Simulation summary

At the r2SCAN meta-GGA level, W₃Ti (P4/mmm) shows a plasma energy ħω_p of 7.2 eV, a root-mean-square Fermi velocity of 0.60 ×10⁶ m/s, a density of states at the Fermi level for both spins of 0.85 per eV per atom, a λe-ph of 0.48, a transport e-ph coupling strength (λtr) of 0.45 and a phonon energy at 50% of the integrated transport EPC strength λtr of 19 meV. At the r2SCAN meta-GGA level, GaNi₂Ba (R-3m) shows an a-axis plasma energy of 4.4 eV and a plasma frequency ωp along c of 1.8 eV.